Calculated properties

- OsPS in P21/c: r²SCAN energy above the convex hull 74 meV/atom, E_coh per atom 5.39 eV atom⁻¹, calculated density 9.23 g/cm^3, spin-orbit-corrected formation energy per atom -0.552 eV atom⁻¹ [measured: density 9.24 g/cm³ (arsenopyrite type, 298 K, X-ray density)]
- actinium magnesium tantalum oxide Ac3Mg2TaO9 in P-3m1, No. 164: r2SCAN shifted to the HSE06 gap E_onset (direct absorption, α = 1/μm) 5.20 eV, calculated onset energy in excess of the band gap E_g 0.33 eV, E_onset (direct absorption, α = 10/μm) 5.87 eV, direct absorption coefficient at 589 nm 0.00 per μm, ideal solar cell efficiency for a 0.5 μm thick absorber with direct absorption only 0.0 %
- barium silver antimonide Ba2AgSb3 in Fmmm, No. 69: r2SCAN+rVV10 intensity reflection coefficient at 450 nm 44 %, intensity reflection coefficient at 550 nm 43 %, intensity reflection coefficient at 633 nm 43 %, intensity reflection coefficient at 650 nm 43 %
- iron iridium palladium germanide Fe4IrPdGe2 in P-4m2, No. 115: HSE03 (remark: doubtful: it relaxed to a cell whose proportions differ from the given one's by over 8%) calculated energy gap 0.00 eV
- Sn2TeS6 in P-31m: HSE06 + spin-orbit coupling undoped thermopower S at 900 K with relaxation time inversely proportional to the DOS 39 uV/K
- lanthanum tin oxide La3SnO6 in Cmc2_1, No. 36, valence-band holes: HSE06 + spin-orbit coupling S at carrier concentration 1e+18 cm⁻³ and T = 300 K 0 uV/K, S at carrier concentration 1e+19 cm⁻³ and T = 300 K 3 uV/K, S at carrier concentration 1e+20 cm⁻³ and T = 300 K 23 uV/K, S at carrier concentration 1e+21 cm⁻³ and T = 300 K -1 uV/K
- Cu2Se2SiTe2Zn in P1, No. 1: r²SCAN conduction-band effective mass 0.13 m_e
- Ca3VN3 in Cmcm, at 600 K: r²SCAN lattice thermal conductivity 4.1 W m⁻¹ K⁻¹, lattice thermal conductivity without isotope scattering 4.1 W m⁻¹ K⁻¹, lattice thermal conductivity of a polycrystal with 100 nm grains 3.0 W m⁻¹ K⁻¹, phononic thermal diffusivity 1.6 mm²/s, C_V/V 2.46 MJ/(m³ K), specific-heat-weighted anharmonic phonon linewidth in percent of frequency 3.5
- Cr-Co-Ni compound Cr2Co9Ni in P4/mmm, No. 123: r²SCAN minimum Co–Co interatomic distance 2.46 Å, NN Co–Ni separation 2.46 Å, NN Cr–Co separation 2.50 Å
- WRh6Sn in P4/mmm: r²SCAN average atomic basin volume of tungsten from Bader analysis 12.8 Å3, average atomic basin volume of rhodium from Bader analysis 14.9 Å3, average atomic basin volume of tin from Bader analysis 14.5 Å3
- Au-Ag-In compound Au5Ag4In3 in Cm, No. 8, neutral vacant In site (Va(In)) (next to 3 Ag, 5 Au and 4 In), 36 atoms/cell: r2SCAN+SOC D(E) averaged from about 0.4 eV below to about 0.4 eV above E_F 0.273 states/eV per atom
- chromium tin oxide CrSn2O6 in P-31m, No. 162: r2SCAN+U+rVV10 maximum magnetic moment on an individual atom 2.12 μ_B, J_s 0.24 T, abs((N_↑ − N_↓)/(N_↑ + N_↓)) at E_F 100 %, ferromagnetic stabilization energy relative to the lowest competing magnetic order 36 meV per magnetic atom
- C6H6MnO6S in Pnma: r2SCAN+rVV10 AFM–PM transition temperature T_N 23 K, MFA critical temperature T_c 34 K, θ_CW -34 K, magnon energy bandwidth 3.5 meV, highest magnon speed 1.8 km s⁻¹
- Ba4Bi3O12Sb in C2/m, No. 12: HSE06 + spin-orbit coupling 900 K intrinsic carrier concentration 3.5e+16 cm^-3
- AsAuSe in P2_1/m, No. 11, at 6 gigapascals: LDA (remark: doubtful) D(E) averaged from about 0.2 eV below to about 0.2 eV above E_F 0.347 states/eV per atom
- orthorhombic ZnSb (010) with a hexagonal Pt2B (0001) overlayer: r2SCAN+rVV10 (remark: this method failed a lab check: work of separation) ideal work of separation 2.41 J/m2
- Cu2MgSnS4 in I-4: r2SCAN+rVV10 calculated density 4.06 g/cm^3, formation energy ΔE_cp relative to the most competing phases 30 meV/atom, E_coh per atom 3.96 eV atom⁻¹
- NO2PbTa in P4/mmm, No. 123: HSE06@PBE calculated energy gap 1.37 eV
- amorphous In94Hf6 oxide: r2SCAN+rVV10 (remark: a learned potential made the glass) mass density (ρ) 7.008 g/cm^3, elastic modulus (E) 108.154 GPa, ⟨CN_cation⟩ 5.613, average bond distance 2.154 Å, ΔE_f -1.901 eV atom⁻¹
- InAl2BN4 in P-42m, +1.2% uniaxial strain along [001]: r²SCAN a-axis lattice constant 4.365 Å, unit cell dimension c 4.324 Å, calculated density 4.749 g/cm^3, mean nearest-neighbour (NN) spacing 1.781 Å, minimum first-shell distance around N 1.666 Å, longest N bond length in the first coordination shell 1.666 Å
- amorphous Co64B31Cr5: r²SCAN (remark: a learned potential made the glass) mass density (ρ) 7.893 g/cm^3, mean coordination number ⟨r⟩ 11.9, average bond distance 2.350 Å, ΔE_f 0.000 eV atom⁻¹
- CuPSe4 in C2/c, No. 15, electrons in the conduction band: r2SCAN + spin-orbit coupling (remark: The undoped crystal's own electrons and holes change the coefficient by 10 μV/K or more up to 10¹⁸ per cm³ at 600 K and up to 10¹⁹ at 900 K, and the second set's often at heavier doping and lower temperature too. Those values hang on the gap, and on giving electrons and holes the same relaxation time. r2SCAN usually makes a gap too narrow. HSE06 gives these bands a gap of 1.24 eV) S at carrier concentration 1e+18 cm⁻³ and T = 300 K -623 uV/K, S at carrier concentration 1e+19 cm⁻³ and T = 300 K -425 uV/K, S at carrier concentration 1e+20 cm⁻³ and T = 300 K -232 uV/K, S at carrier concentration 1e+21 cm⁻³ and T = 300 K -66 uV/K
- NaO8P2Ru in R-3, No. 148: HSE calculated energy gap 2.05 eV
- Au(SeO3)Cl in P-1, interstitial Li, in equilibrium with the phases into which the crystal would decompose: r2SCAN+rVV10 with HSE06 band edges (remark: further charges may be stable) formation energy in the +1 charge state with the Fermi level at the valence band maximum -0.94 eV